According to SOGGA11, Cu$_{2}$GaMnSe$_{4}$ (C2) (remark: doubtful: it includes the strain energy of another functional's geometry) has an energy relative to the I-42m order of -1.854 meV/atom.